Computed values

r2SCAN predicts that tetragonal BaPtCm$_2$O$_5$ (space group P4/mbm, no. 127) has a total magnetic moment of 0.00 μB per formula unit. r2SCAN+rVV10 predicts that triclinic Cs$_8$CmO$_6$ (space group P-1, no. 2) has a total magnetic moment of 6 μB per formula unit and a J$_s$ of 0.17 T.